## BeSeO3·H2O (P2_12_12_1, orthorhombic)
r2SCAN results
Kurtz–Perry effective second-harmonic generation coefficient d_KP: 0.09 pm/V
largest nonlinear optical coefficient d with fundamental and second harmonic polarised in the same direction: 0.13 pm/V
Miller's delta: 0.016 pm/V